| Crystal | Symmetry | Case | Theory | Remark | Result |
|---|---|---|---|---|---|
| non-crystalline Sb28Te72 | - | - | r²SCAN+rVV10 | a learned potential made the glass; its conductivities tend to be high | amorphous limit of thermal conductivity (Cahill–Pohl) at 300 K 0.23 W/m-K; Cahill-Pohl minimum thermal conductivity at high temperature 0.23 W/m-K; longitudinal acoustic velocity 2.19 km/s; transverse acoustic velocity 1.13 km/s |
| aluminum tantalum sulfide AlTaS4 | P2/m | - | HSE06 + SOC | - | thermoelectric power of the undoped crystal at 300 K with density-of-states scattering -400 uV/K; thermoelectric power of the undoped crystal at 600 K with density-of-states scattering -275 uV/K; thermoelectric power of the undoped crystal at 900 K with density-of-states scattering -248 uV/K |
| P63/mmc Mg(0001) on Imm2 Cu2GeTe3(101) | - | - | r²SCAN+rVV10 | - | work of separation (WoS) 1.03 J/m²; shortest film–substrate distance 2.56 angstrom; contact potential Vc -0.73 eV |
| LaIrAl intermetallic | Pnma | (010) face, slab thickness = 8.5 Å | HSE06 | doubtful: it includes the strain energy of another functional's geometry | E_surf 1.20 J/m² |
| Pd4CuAu4 intermetallic | I4/mmm | - | r²SCAN | - | closest Au–Au contact distance 2.78 angstrom; nearest-neighbour Cu–Au distance 2.79 angstrom; closest Pd–Pd contact distance 2.81 angstrom |
| MnBaTeO6 | P312 | temperature: 300 K | r²SCAN+U | - | upper cut-off frequency enclosing 50% of the integrated spectral thermal conductivity κ(ω) 71 cm^-1; upper cut-off frequency enclosing 90% of the integrated spectral thermal conductivity κ(ω) 259 cm^-1 |
| lanthanum nickel iridium silicide La2NiIr4Si3 | P-4m2 | - | r²SCAN | - | occupation n_5d per La atom 2.2; centroid of the occupied La 5d PDOS (EF = 0) -3.11 eV; occupation n_4f per La atom 0.2; centroid of the occupied La 4f PDOS (EF = 0) -2.28 eV; occupation n_3d per Ni atom 8.8; centroid of the occupied Ni 3d PDOS (EF = 0) -1.95 eV |
| Sc2Mn2Ge2C | I4/mmm | - | r²SCAN | - | volume dependence of the magnetic moment, ∂ln m/∂ln V 0.91; K 96.6 GPa |
| ScAuZn intermetallic | Immm | - | r²SCAN | - | density of states at the Fermi level with spin-orbit coupling 0.42 per eV per atom |
| monticellite (calcium magnesium orthosilicate) | Pnma | temperature: 300 K | r²SCAN | - | median mean free path (MFP) of heat-conducting phonons 26 nm; median group velocity of heat-carrying phonons 4.0 km/s; median τ of heat-carrying phonons 6.2 ps |
| V3Mo4 | R-3 | - | r²SCAN | - | reflectance dip wavelength 420 nm; reflectivity at the bottom of the spectral dip 55 % |
| Zr2Mn3Ga intermetallic | P63/mmc | - | r²SCAN | - | maximum spin moment within an atomic sphere 3.47 Bohr magnetons; relative energy of the lowest-lying non-altermagnetic spin structure (lowest altermagnet taken as zero) -104 meV per magnetic atom |
| yttrium palladium silicide YPd2Si2 | I4/mmm | - | r²SCAN | - | superconducting gap Δ 0.029 meV; London magnetic penetration depth 42 nm; coherence length 3700 nm; renormalized Sommerfeld coefficient γ0(1 + λep) 6.7 mJ/(K² mol of formula units); spin-summed density of states at the Fermi energy 0.41 per eV per atom; plasma frequency 5.6 eV |
| magnesium selenide MgSe2 | Pnnm | - | r²SCAN | - | calculated min. direct gap 1.61 eV |
| Zr2HfSe3Te3 | P3m1 | at 3 GPa | r²SCAN+D3(BJ) | - | frequency of the lowest Γ-point optical mode (negative values denote imaginary frequencies) 26.91 cm^-1 |
| KPb2F5 | Cmcm | - | r²SCAN | - | ΔE_hull 72 meV atom⁻¹; E_coh 3.94 eV per atom; density 4.89 g/cm^3; ΔEf with SOC -2.491 eV per atom |
| CrCuAl2 intermetallic | P4/mmm | - | r²SCAN | - | ε2^inter(0.5 eV) 26; ε2^inter(0.75 eV) 36; ε2^inter(1 eV) 31; ε2^inter(1.25 eV) 27; ε2^inter(1.5 eV) 27; ε2^inter(2 eV) 26 |
| Ba3HfSe5 | C2/m | - | r²SCAN | - | calculated energy gap 1.31 eV |
| BaMg2In2 intermetallic | P4/nmm | - | r²SCAN | - | electric field gradient Vzz at Ba 3.24 ×10²¹ V/m²; ηQ(Ba) 0.00; Ba quadrupolar coupling constant CQ (absolute value) 18.5 MHz; highest-frequency Ba NQR line 9.25 MHz |
| indium aluminum antimonide In7AlSb8 | F-43m | - | r²SCAN+rVV10 and r²SCAN | - | position of the strongest infrared absorption band 181 cm^-1; intensity of the strongest IR band 970 km/mol; total infrared intensity 2218 km/mol; ωLO,max 291 cm^-1 |
| iron monotelluride (FeTe) | Cmme | - | HSE06 | - | calculated min. direct gap 1.13 eV |
| hexagonal lanthanum(III) oxide | P-3m1 | complex formed by a Ge-for-La substitution and a vacancy on the La sublattice | r²SCAN | the host may rearrange around Ge_La–v_La(-4); Ge_La–v_La(-4) may not be converged; some electrons of Ge_La–v_La(-6) may be the host's own; Ge_La–v_La(-6) may not be converged; Ge_La–v_La can rearrange into a lower defect; the host may rearrange around Ge_La–v_La(-6) | (−6/−4) charge transition level above the VBM 4.22 eV |
| titanium iron germanide Ti2Fe3Ge | P63/mmc | - | r²SCAN | - | net spin moment 0.69 Bohr magnetons per atom |
| cobalt aluminum germanide Co4Al3Ge | P4/mmm | at 10 GPa | HSEsol | - | mean atomic volume 10.6 Å³/atom |
| magnesium lanthanum oxide MgLa3O | Pm-3m | - | GGA-PBEsol | - | directionally averaged resistivity–mean free path product 12.31 10⁻¹⁶ Ω m²; ν_VRH 0.264; isotropic aggregate VP 4.252 km/s; polycrystalline shear wave velocity 2.407 km/s; θD from the mean sound velocity 270.1 K |
| CdSiAsP | Cc | As on the Si site | r²SCAN with HSE06 band edges | - | (0/+1) charge transition level above the VBM 1.15 eV; (0/+1) charge transition level below the CBM 0.67 eV; (−1/0) charge transition level above the VBM 1.49 eV; (−1/0) charge transition level below the CBM 0.33 eV |
| Sr2Rh4SnBi3 intermetallic | P-4m2 | - | r²SCAN | - | μ0M 0.031 T; spin polarisation at the Fermi level 8 % |
| ZnFeCrO4 | Imma | - | r²SCAN+U | - | formation energy per atom -1.98 eV per atom |
| CsMnSe2 | Immm | - | r²SCAN+rVV10 | - | ΔE_hull 79 meV atom⁻¹; E_coh 3.47 eV per atom; density 4.44 g/cm^3 |
| GaAsSe | P-3m1 | - | r²SCAN+rVV10 | - | net spin moment 0.00 Bohr magnetons per atom |
| arsenic dioxide (AsO2) | P-1 | - | HSE06 | - | calculated energy gap 4.69 eV |
| C11H8Cl2N2OS | P-1 | - | HSE06 | - | calculated energy gap 4.36 eV |